Sr7Mn7O20 [P2/m]
functional: r²SCAN+U shifted to the HSE06 gap
principal refractive index at 589 nm (27° from a): 2.89
b-axis refractive index at 589 nm: 2.93
principal refractive index at 589 nm (axis inclined 18° to c): 6.53

3C-SiC [F-43m], V on Si's site, in the growth that favours it most
functional: r²SCAN with HSE06 band edges
remark: further charges may be stable
defect formation energy at mid-gap: 2.31 eV

cubic YSc3O6 [Ia-3], point defect Pb(Y)
functional: r²SCAN, against HSE06's band edges
donor depth below Ec: 2.57 eV
acceptor level above the VBM: 2.84 eV
distance of the deepest charge transition level from the closer band edge: 2.57 eV

monoclinic CsCrUO6(OH)·H2O [P2_1/c]
functional: r²SCAN
principal EFG component Vzz at the Cs site: -6.31 ×10²¹ V/m²
Cs-site field-gradient asymmetry parameter: 0.75
unsigned quadrupole coupling constant (QCC) of Cs: 0.523 MHz
highest Cs NQR frequency: 0.105 MHz
principal EFG component Vzz at the Cr site: 1.44 ×10²¹ V/m²
Cr-site field-gradient asymmetry parameter: 0.94

hexagonal ZnO (zinc(II) oxide) [P6_3mc]
functional: HSE
computed smallest direct gap: 2.47 eV
computed band gap with SOC: 2.45 eV
observed: ZnO (hexagonal, P63mc): band gap = 3.35 eV; ZnO (wurtzite, P63mc): band gap = 3.44 eV (direct, low temperature)

cubic La6C2SnSb [Fm-3m]
functional: AM05
ΔHf: -0.52 eV/atom

tetragonal Ca2MgBiN [P4/mmm], temperature: 300 K
functional: r²SCAN
cubic-to-harmonic force ratio in percent at classical thermal displacements: 15
4ph percentage of the scattering rate of heat-carrying modes: 13
percentage of κ_lat carried by phonon coherences: 4

triclinic C10H6F3LiN6 [P-1]
functional: HSE
computed smallest direct gap: 4.57 eV
computed band gap with SOC: 4.57 eV

triclinic BaTi10S16 [P-1]
functional: r²SCAN
number of electrons in occupied 5p states per Ba atom: 6.0
band center ε_5p − EF of occupied Ba states: -14.15 eV
number of electrons in occupied 3d states per Ti atom: 2.8
band center ε_3d − EF of occupied Ti states: -3.09 eV
number of electrons in occupied 3p states per S atom: 4.7
band center ε_3p − EF of occupied S states: -4.11 eV

rhombohedral Cs3Rb3MnCl8 [R-3m]
functional: r²SCAN+U+rVV10
E_VBM − E_VBM(opposite spin): 0.85 eV
spin splitting between the conduction band edges: 0.18 eV

monoclinic AgZnGaTe3 [Cm]
functional: r²SCAN + SOC
remark: The undoped crystal's own electrons and holes change the coefficient by 10 μV/K or more up to 10¹⁸ per cm³ at 600 K and up to 10¹⁹ at 900 K, and the second set's often at heavier doping and lower temperature too. Those values, of which some even have their sign reversed, hang on the gap, and on giving electrons and holes the same relaxation time. r2SCAN usually makes a gap too narrow. HSE06 gives these bands a gap of 0.83 eV
intrinsic electrical conductivity in the most conductive direction divided by the relaxation time at 300 K: 0.00036 ×10¹⁸ per Ω m s
intrinsic electrical conductivity in the most conductive direction divided by the relaxation time at 600 K: 0.088 ×10¹⁸ per Ω m s
intrinsic electrical conductivity in the most conductive direction divided by the relaxation time at 900 K: 0.80 ×10¹⁸ per Ω m s
electrical conductivity divided by relaxation time (undoped, second-best conducting axis, 300 K): 0.00019 ×10¹⁸ per Ω m s
electrical conductivity divided by relaxation time (undoped, second-best conducting axis, 600 K): 0.038 ×10¹⁸ per Ω m s
electrical conductivity divided by relaxation time (undoped, second-best conducting axis, 900 K): 0.29 ×10¹⁸ per Ω m s

hexagonal WO3 (tungstic oxide) [P6_3/mcm], electron carriers
functional: HSE06 + SOC
largest ratio of power factor to scattering time at 300 K: 10 ×10¹⁰ W/(m K² s)
largest ratio of power factor to scattering time at 600 K: 28 ×10¹⁰ W/(m K² s)
largest ratio of power factor to scattering time at 900 K: 45 ×10¹⁰ W/(m K² s)

rhombohedral Ag3Zr3S8 [R-3m]
functional: r²SCAN
average partial charge on silver by Bader partitioning: 0.54 e
average partial charge on zirconium by Bader partitioning: 2.20 e
average partial charge on sulfur by Bader partitioning: -1.03 e

monoclinic Sr2PuO5 [C2/c]
functional: r²SCAN
electron effective mass: 9.70 m_e

monoclinic SrCuScTe3 [P2_1/m]
functional: r²SCAN+rVV10 shifted to the HSE06 gap
computed absorption threshold measured from the band-gap energy: 0.56 eV
absorption threshold for vertical transitions at α = 10 μm⁻¹: 2.18 eV
α at 589 nm (direct transitions only): 6.8 per μm
photovoltaic efficiency limit of a 0.5 μm film from direct optical transitions: 16.8 %

rhombohedral Ta2CAs [R3m]
functional: r²SCAN
number of electrons in occupied 5d states per Ta atom: 4.0
band center ε_5d − EF of occupied Ta states: -4.30 eV
number of electrons in occupied 2p states per C atom: 3.3
band center ε_2p − EF of occupied C states: -5.52 eV
number of electrons in occupied 4s states per As atom: 1.5
band center ε_4s − EF of occupied As states: -12.53 eV

RbMgHF2 [P4/mmm]
functional: r²SCAN
unsigned quadrupole coupling constant (QCC) of Mg: 1.11 MHz
highest Mg NQR frequency: 0.333 MHz
principal EFG component Vzz at the H site: 0.46 ×10²¹ V/m²
H-site field-gradient asymmetry parameter: 0.00
unsigned quadrupole coupling constant (QCC) of H: 0.032 MHz
highest H NQR frequency: 0.024 MHz

Li4Al3Ge3O12Br [P-43n], at 600 K
functional: r²SCAN
κph: 3.4 W m-1 K-1
κ_lat without phonon-isotope scattering: 3.4 W m-1 K-1
κph with boundary scattering for 100 nm grains: 2.4 W m-1 K-1
phononic thermal diffusivity: 1.3 mm²/s
constant-volume volumetric heat capacity ρc_v: 2.64 MJ/(m³ K)
Cv-weighted anharmonic phonon linewidth as % of frequency: 3.7

tetragonal CsCaHCl2 [P4/mmm]
functional: r²SCAN+rVV10
Bader volume averaged over Cs sites: 36.4 Å3
Bader volume averaged over Ca sites: 13.7 Å3
Bader volume averaged over H sites: 18.2 Å3
Bader volume averaged over Cl sites: 33.0 Å3

orthorhombic Ca3In2P4 [Pnnm]
functional: r²SCAN
isochoric specific heat capacity (298 K): 0.437 J/(g K)

BaGeOF4 [Pbcm], at 300 K
functional: r²SCAN
wavenumber below which vibrational modes carry 50% of the heat current: 52 1/cm
wavenumber below which vibrational modes carry 90% of the heat current: 302 1/cm

rhombohedral CaCuAu4Al2 [R-3m]
functional: r²SCAN
stiffness matrix element C11: 169 GPa
stiffness matrix element C12: 86.5 GPa
stiffness matrix element C13: 63.8 GPa
stiffness matrix element C33: 85.5 GPa
stiffness matrix element C44: 30.1 GPa
stiffness matrix element C14: -17.9 GPa

orthorhombic Li2BeSiO4 (lithium beryllium silicate) [C222_1], electron carriers
functional: HSE06 + SOC
Seebeck coefficient at 900 K and a carrier concentration of 1e+18 cm⁻³: -565 μV K⁻¹
Seebeck coefficient at 900 K and a carrier concentration of 1e+19 cm⁻³: -368 μV K⁻¹
Seebeck coefficient at 900 K and a carrier concentration of 1e+20 cm⁻³: -181 μV K⁻¹

orthorhombic ZnPdPt2O6 [Cmmm]
functional: r²SCAN
B/G ratio: 3.60
longitudinal sound velocity vL: 5.50 km/s
vt: 2.48 km/s
Debye-averaged speed of sound: 2.79 km/s
characteristic Debye temperature Θ: 372 K
minimum lattice thermal conductivity: 1.2 W m-1 K-1

tetragonal HgSnAs2 [I-42d]
functional: r²SCAN+rVV10
ΔHf: -0.04 eV/atom

AuAgCuIn3 [C2/m], (110) surface, 14.1 Å film
functional: r²SCAN
E_vac − EF: 4.22 eV

tetragonal Ni2Pd9AgTe2 [P4/mmm]
functional: r²SCAN
remark: the magnetic order is undecided
magnetization M: 0.15 μB/atom

orthorhombic Ca3Ga3Al2 [Cmcm]
functional: r²SCAN
ε1 at 633 nm: -0.45
ε″(633 nm): 26

triclinic Eu2GeO4(CO3) [P-1]
functional: r²SCAN shifted to the HSE06 gap
absorption threshold for vertical transitions at α = 1 μm⁻¹: 2.81 eV
computed absorption threshold measured from the band-gap energy: 0.05 eV
absorption threshold for vertical transitions at α = 10 μm⁻¹: 2.87 eV
α at 589 nm (direct transitions only): 0.00 per μm
photovoltaic efficiency limit of a 0.5 μm film from direct optical transitions: 6.9 %

monoclinic MgZnSe2 [Cm], point defect Se(i)
functional: r²SCAN+rVV10 with HSE06 band edges
(2+/1+) thermodynamic transition level above the valence band edge: 0.20 eV
(2+/1+) thermodynamic transition level below the conduction band edge: 2.80 eV
(1+/0) thermodynamic transition level above the valence band edge: 0.30 eV
(1+/0) thermodynamic transition level below the conduction band edge: 2.69 eV
(0/2−) thermodynamic transition level above the valence band edge: 2.79 eV
(0/2−) thermodynamic transition level below the conduction band edge: 0.20 eV

rhombohedral Cd4ZnSeTe4 [R3m]
functional: Stillinger-Weber (force field)
atomic volume: 31.5 Å^3/atom

monoclinic Mo2S3Te [C2/m], 2D form, 1L
functional: SevenNet-l3i5+D3(BJ) (machine-learned potential)
cleavage energy Ecl: 0.50 J/m2